Computed values

ZnMnInS4 (Imma) / r2SCAN meta-GGA / net spin moment: 0.57 Bohr magnetons per atom
ThNi5 (P6/mmm) / r2SCAN meta-GGA / density of states at the Fermi level: 0.78 per eV per atom
Au2LiP2Yb (P-3m1, #164), at the lattice parameters of LiYbCu2P2 / r2SCAN meta-GGA / bulk modulus B_0: 168 GPa
RbAlC2O6 (R-3) / r2SCAN meta-GGA / lowest ω_opt(Γ) (< 0 if imaginary): 92.12 cm^-1 / lattice thermal conductivity (κ_xx + κ_yy + κ_zz)/3 at 300 K: 4.326 W/m·K / lattice thermal conductivity κ_⊥ (normal to c) at 300 K: 5.651 W/m·K / lattice contribution to the c-axis thermal conductivity at 300 K: 1.677 W/m·K / κ_l,avg (300 K, no isotope scattering): 4.354 W/m·K
AlCuGaPt (F-43m, #216) / HSE06 hybrid DFT / electronic density of states near the Fermi level (within about 0.2 eV): 0.186 states/eV per atom / average electron speed at the Fermi level: 13.59 10⁵ m/s / stiffness matrix element C11: 159.6 GPa / stiffness matrix element C12: 159.3 GPa / stiffness matrix element C44: 76.44 GPa
CrAmCmHfO6 (F-43m) / r2SCAN+U / effective DOS N_v (T = 300 K): 5.4e+20 per cm³ / splitting between the top valence band and the next same-spin band: 0.00 eV / splitting between the highest spin-up and highest spin-down valence states: 1.98 eV
Ga3InP3Sb (Pm, #6) / r2SCAN meta-GGA / length of lattice vector a: 7.031 Å / cell length b: 4.059 Å / unit-cell parameter c: 7.049 Å / density: 4.721 g/cc / ⟨d_NN⟩: 2.424 Å / lattice angle β of the conventional cell: 109.7 degrees
MoS5SeSn2 (Cm, #8) / r2SCANh (remark: doubtful) / theoretical min. direct gap: 0.465 eV
Mg5Se4S (Immm), Se vacancy, site 4j at 0.5 0 0.3 / r2SCAN with HSE06 band edges (remark: further charges may be stable) / zero-phonon energy for hole capture at a centre of charge +1: 2.00 eV / reorganisation energy λ for hole capture by a centre of charge +1: 0.77 eV / mean phonon energy ħω for hole capture at q = +1: 29 meV / lower-bound Huang-Rhys factor for capture of a hole by the defect with charge +1: 26.6 / classical activation barrier to radiationless hole capture at a centre of charge +1: 0.49 eV / E_em (radiative h⁺ capture, initial charge +1): 1.23 eV
alpha-Ca(BH4)2 (Fddd), holes / HSE06 with spin–orbit coupling / maximum power factor per unit relaxation time (PF/τ) at 300 K: 14 ×10¹⁰ W/(m K² s) / maximum power factor per unit relaxation time (PF/τ) at 600 K: 33 ×10¹⁰ W/(m K² s) / maximum power factor per unit relaxation time (PF/τ) at 900 K: 43 ×10¹⁰ W/(m K² s)
PdIn3 (Pnma) / r2SCAN meta-GGA / ω_p: 5.51 eV / RMS Fermi velocity: 9.11 ×10⁵ m/s / λ × ρ_0: 15.6 ×10⁻¹⁶ Ω m² / plasma frequency along the direction where it is lowest: 4.97 eV / largest principal value of ω_p: 5.85 eV / best-axis ρλ: 14.0 ×10⁻¹⁶ Ω m²
SrAg2GaF8 (P2/m) / r2SCAN meta-GGA / elastic shear modulus: 11.8 GPa / tensile modulus: 32.5 GPa / Poisson's ratio: 0.38 / density: 5.13 g/cc / bulk modulus −V(∂P/∂V): 32.7 GPa / elastic anisotropy (universal index): 30
MnPd2Sc (Fm-3m, #225) / r2SCAN with spin–orbit coupling / scandium orbital moment m_orb for S ∥ a: 0.002 μ_B / manganese orbital moment m_orb for S ∥ a: 0.002 μ_B / palladium orbital moment m_orb for S ∥ a: 0.012 μ_B
HfO6Pt2 (P-31m, #162) / AM05+U (remark: doubtful) / conduction-band effective mass: 0.81 m0
Br2O11Te4Zr2 (P-1, #2) / r2SCAN with spin–orbit coupling / VB spin splitting: 0.00 meV / linear-in-k valence-band spin-splitting parameter: 0.00 eV Å / energy separation of the spin-split conduction bands: 0.00 meV / linear spin-splitting coefficient of the conduction band: 0.00 eV Å
Cl8NpTl2Y (P2/m, #10) / r2SCAN+rVV10 / effective DOS N_v (T = 300 K): 8.2e+20 per cm³ / splitting between the top valence band and the next same-spin band: 0.15 eV / splitting between the highest spin-up and highest spin-down valence states: 1.73 eV
Hf6FeSn2 (P-62m) / r2SCAN with spin–orbit coupling / iron orbital moment m_orb for S ∥ a: 0.035 μ_B
CdInPSe (R3m, #160) / HSE06 hybrid DFT / theoretical band-gap energy: 1.34 eV
K3O12Ta4 (Im-3m, #229), neutral oxygen monovacancy, O-rich growth conditions / r2SCAN meta-GGA / formation energy E_f: 0.10 eV
Ca2Hf3O8 (C2/m), (100) surface, ending in Ca over 4 O / r2SCAN meta-GGA / surface energy σ: 0.83 J m-2
KPdBrF2 (Cmcm) / r2SCAN meta-GGA / unscreened Drude plasma energy: 3.87 eV / lowest of the three principal unscreened plasma energies: 0.13 eV / energy of the lowest plasmon mode: 3.55 eV / interband absorption edge: 0.70 eV / transparency bandwidth above the plasmon resonance: 2.10 eV / plasmonic FOM (−Re ε/Im ε) at 633 nm: 1.7
AgInSSe (Cc, #9), sulfur-site fluorine / r2SCAN+rVV10 with HSE06 band edges (remark: further charges may be stable) / ε(1+/1−) − E_v: 1.17 eV / E_c − ε(1+/1−): 0.05 eV
AgCd2AlO4 (I-42m), Co on Al's site / HSE06 hybrid DFT / ε(1+/0) − E_v: 0.44 eV / E_c − ε(1+/0): 0.92 eV
Co2Zn3Zr2 (C2/m, #12) / r2SCAN meta-GGA / volume: 15.4 Å3/atom
Fm-3m NaH(100) with a P-4m2 Si3Ge(110) [diamond structure (100)] overlayer / r2SCAN+rVV10 / W_sep: 0.95 J m-2 / shortest nearest-neighbour distance across the interface: 1.58 Å / interface dipole Δ: 2.86 eV
Li2SrGeSe4 (I-42m) / r2SCAN meta-GGA / basal-plane hole effective mass: 0.60 m0 / hole effective mass along the c axis: 1.3 m0
amorphous TiO (atomic ratio Ti:O = 33.3:66.7), titanium-site arsenic, mean across sites / HSE06 hybrid DFT (remark: this method failed its lab check; a learned potential made the glass) / ε(1+/0) − E_v: 3.62 eV / E_c − ε(1+/0): 0.62 eV / ε(0/1−) − E_v: 2.52 eV / E_c − ε(0/1−): 1.72 eV / ε(1+/1−) − E_v: 3.07 eV / E_c − ε(1+/1−): 1.17 eV
Ca2SnZn6 (P-3m1, #164) / r2SCAN meta-GGA (remark: metallic, and in good metals electrons carry most of the heat) / Pugh ratio (K/G): 3.22 / speed of sound (longitudinal): 3.86 km s⁻¹ / S-wave velocity V_S: 1.81 km s⁻¹ / average sound velocity: 2.03 km s⁻¹ / θ_D: 225 K / minimum lattice thermal conductivity κ_min: 0.58 W/m·K
zircon LuO4V, mobile electrons / HSE06 with spin–orbit coupling / S (300 K, doping 1e+18 cm⁻³): -511 μV/K / S (300 K, doping 1e+19 cm⁻³): -315 μV/K / S (300 K, doping 1e+20 cm⁻³): -137 μV/K / S (300 K, doping 1e+21 cm⁻³): -36 μV/K
MgRhZn2 (P4/mmm, #123) / r2SCAN meta-GGA / CIELAB lightness L*: 72 / CIE a*: 9 / b* (CIELAB color): 4 / CIELAB chroma C*: 10
BrTe2TlU (P21/m, #11) / r2SCAN+rVV10 / volume: 37.1 Å3/atom
Ag2B2Se3Te (C2, #5) / DFT (PBEsol) / conduction-band effective mass: 0.27 m0